GGA-PBEsol predicts that HfSiC2 (P3m1) has a unit cell volume (4 atoms) of 51.82 Å³.
r²SCAN gives KHBPO5 (Cc) a unit cell volume (Z = 4) of 424.4 Å³.
r²SCAN predicts that wurtzite ZnO has a unit cell volume of 47.56 Å³ and a number of formula units Z of 2.
r²SCAN predicts that Cu$_2$NiFeS$_4$ (#111) has a unit cell volume (8 atoms) of 139.5 Å³ and a volume per atom of 17.44 Å³.
r²SCAN predicts that MgZrCuAg (#216) has a unit cell volume of 280.5 Å³ and a number of atoms in the cell of 16.
SevenNet-l3i5 (machine-learned potential) gives LuPdSn (#189) a unit cell volume of 189.6 Å³ and a number of formula units Z of 3.
LDA gives MgZnGe$_2$O$_6$ (#146) a unit cell volume (hexagonal axes) of 289.6 Å³ and a number of formula units Z of 3.
GGA-PBEsol predicts that Hf$_2$AlNbN$_4$ (#119) has a unit cell volume (16 atoms) of 169.6 Å³.
EAM (force field) predicts that Ag$_4$Au$_5$Cu (#10) has a unit cell volume (Z = 1) of 163.4 Å³ and a volume per atom of 16.34 Å³.
HSE06 predicts that CuGeSb (#198) has a unit cell volume (Z = 4) of 235.4 Å³.
r2SCAN+rVV10 gives Ba$_8$AsP$_3$Br$_4$ (#166) a unit cell volume (hexagonal axes, Z = 3) of 1783 Å³.
GGA-PBEsol gives ordered Mg$_{0.5}$Hg$_{0.5}$O (#59) a unit cell volume (8 atoms) of 97.64 Å³ and a volume per atom of 12.20 Å³.
r²SCAN gives Sc$_4$PdPtCu$_2$ (#166) a unit cell volume (hexagonal axes, 24 atoms) of 416.9 Å³.
BLYP predicts that BiMn$_2$O$_5$ (#55) has a unit cell volume (32 atoms) of 391.4 Å³.
GGA-PBE gives Cu3Au-type PdAu$_3$ a unit cell volume (Z = 1) of 68.92 Å³.
LDA gives TiAu$_2$ (#129) a unit cell volume (6 atoms) of 97.69 Å³ and a volume per atom of 16.28 Å³.
OFR2 gives FeGe (#221) a unit cell volume of 23.23 Å³, a number of formula units Z of 1 and a volume per atom of 11.62 Å³.
GGA-PBEsol gives NiMnCaP2 (I-4m2) a unit cell volume (Z = 2) of 142.0 Å³.
PET-MAD-S 1.6 (machine-learned potential) predicts that CaCu$_5$As$_4$ (#164) has a unit cell volume of 173.3 Å³ and a number of atoms in the cell of 10.
r²SCAN predicts that Ti2CSe (P63/mmc) has a unit cell volume of 107.4 Å³ and a number of atoms in the cell of 8.
vdW-DF predicts that AlBAs$_2$ (#35) (remark: doubtful: it relaxed to a cell whose proportions differ from the given one's by over 8%) has a unit cell volume (8 atoms) of 208.2 Å³ and a volume per atom of 26.03 Å³.
r²SCAN gives NiAlGe (F-43m) a unit cell volume (Z = 4) of 174.7 Å³ and a volume per atom of 14.56 Å³.
r²SCAN predicts that CaYAl$_4$ (#216) has a unit cell volume (Z = 4) of 494.6 Å³.
optB88-vdW predicts that Mg2Hg2Se2TeS (Pm) has a unit cell volume (8 atoms) of 232.1 Å³ and a volume per atom of 29.01 Å³.
PET-OMat-S (machine-learned potential) gives TlGeTe$_3$ (#11) (remark: doubtful: the cell's symmetry or starting geometry may have kept it from a lower structure) a unit cell volume of 317.8 Å³ and a number of formula units Z of 2.
r²SCAN gives SrHOCl (#156) a unit cell volume (4 atoms) of 73.57 Å³.
r2SCAN+U gives Zn2FeScO5 (Pca21) a unit cell volume (72 atoms) of 834.5 Å³.
r²SCAN gives PtPdNi$_2$Si$_3$Ge (#6) a unit cell volume of 110.3 Å³ and a number of formula units Z of 1.
BLYP predicts that Cs2HI (P4/mbm) has a unit cell volume (8 atoms) of 364.2 Å³.
GGA-PBEsol predicts that LaIr$_2$B$_2$ (#70) has a unit cell volume of 601.4 Å³ and a number of formula units Z of 8.
HISS predicts that ScSbCr2O6 (R3) (remark: not the ground state) has a unit cell volume (hexagonal axes, 30 atoms) of 330.0 Å³.
r²SCAN predicts that Rb$_3$Hg$_4$F$_{12}$ (#204) has a unit cell volume (Z = 2) of 712.9 Å³ and a volume per atom of 18.76 Å³.